In2Te5(II) (C2/c), sheet, 2 layers; rVV10; cleavage energy: 0.39 J/m²
hexagonal nickel dioxide (NiO2) (#186), nanosheet, 2 layers; r2SCAN+rVV10; cleavage energy: 0.40 J/m²
W3S4Te2 (Cm), sheet, 1 layer; SevenNet-0+D3(BJ) (machine-learned potential); cleavage energy: 0.58 J/m²
triclinic scandium thiophosphate (ScPS4) (#2), nanosheet, 1 layer; rVV10; cleavage energy: 0.31 J/m²
monoclinic SiSSe (#14), nanosheet, 3 layers; PET-OMAD-S+D3(BJ) (machine-learned potential); cleavage energy: 0.39 J/m²
monoclinic ordered SnS1.5Se0.5 (#8), nanosheet, 2 layers; PET-MAD-S 1.6+D3(BJ) (machine-learned potential); cleavage energy: 0.33 J/m²
tetragonal Hf3Te2 (#139), nanosheet, 1 layer; vdW-DF3-opt2; cleavage energy: 0.48 J/m²
HfZr2NbS8 (C2/m), sheet, 1 layer; LDA; cleavage energy: 0.30 J/m²
trigonal Mg2Ga2S5 (#164), nanosheet, 2 layers; rVV10; cleavage energy: 0.33 J/m²
monoclinic Mo3S5Te (#8), nanosheet, 2 layers; HSE06+D3; cleavage energy: 0.39 J/m²
YPSe4 (P-1), sheet, 1 layer; PET-MAD-S 1.6+D3(BJ) (machine-learned potential); cleavage energy: 0.28 J/m²
HgPF6Br (P1), sheet, 1 layer; HSE06+D3; cleavage energy: 0.33 J/m²